First-principles data

| Compound | Space group | Theory | Volume of the unit cell (Z = 1) [Å³] |
|---|---|---|---|
| PbZn₃SSe₃ | Pmm2 | GGA-PBEsol | 197.3 |